DFT results

According to r2SCAN, Pd5Pt4Zn4 (I4/m) has an elastic modulus c11 of 226 GPa, an elastic modulus c12 of 167 GPa, an elastic modulus c13 of 171 GPa, an elastic modulus c33 of 232 GPa, an elastic modulus c44 of 79.9 GPa and an elastic modulus c66 of 66.3 GPa.
At the r2SCAN level, BaGeSi3O9 (P-6c2) shows an effective mass of holes in the a–b plane of 6.2 m_e and a hole effective mass along the c axis of 1.4 m_e.
At the r2SCAN level, LaPdSbH (P3m1) shows a ħω_p (intraband, unscreened) of 3.91 eV, a lowest unscreened intraband plasma energy over electric-field directions of 3.06 eV, a lowest bulk plasmon energy of 13.21 eV, an opaque-surface solar absorptance α_sol of 54 %, a T_vis of a 10 nm film of 43 % and a spectral width of the indefinite-permittivity range of 0.00 eV.
At the PET-MAD-S 1.6 (machine-learned potential) level, CsRb2K3TeS2Se3 (P1) shows a Hill-averaged shear modulus GH of 8.25 GPa, a Hill-averaged Young's modulus of 21.01 GPa, a maximum zone-centre phonon frequency ω_max of the modelled cell of 370.2 cm⁻¹, an E_mix (ref. Rb3K3TeS2Se3 and Cs3K3TeS2Se3, both R3) of 1.940 meV per atom, a Poisson's ratio from the Hill-averaged bulk and shear moduli of 0.273 and a polycrystalline P-wave velocity of 2.923 km/s.
At the r2SCAN level, TiTaCo4Ir2 (Pmm2) (remark: doubtful) shows a calculated bandgap of 0.00 eV.
At the r2SCAN+U level, Y3VO6 (R-3) shows a constant-volume specific heat capacity at 298 K of 0.481 J/(g K).
At the r2SCAN level, Y4IrAu3 (P4/mmm) shows a volume per atom of 22.2 Å³/atom.
At the r2SCAN+rVV10 level, La5RhS4 (I4/mmm) shows a bulk modulus K of 83 GPa.
At the r2SCAN level, Rb3AuH6 (I4/mmm) shows an effective mass of electrons of 0.39 m_e.
At the r2SCAN+rVV10 level, RaAgAmS3 (C2/m) shows a net magnetization of 1.00 Bohr magnetons per atom.
At the r2SCAN level, Sc3FeGa3Ge2 (P-62m) shows an EFG tensor eigenvalue Vzz for Sc of 1.07 ×10²¹ V/m², an EFG asymmetry parameter η at the Sc site of 0.30, an absolute value of the nuclear quadrupole coupling constant of scandium of 5.67 MHz, a Sc NQR frequency ν_NQR (highest line) of 1.20 MHz, an EFG tensor eigenvalue Vzz for Fe of 0.55 ×10²¹ V/m² and an EFG asymmetry parameter η at the Fe site of 0.00.
According to WC, ZrTiMoN3 (I4mm) has a density of states within about 0.2 eV of the Fermi energy of 0.494 states/eV per atom.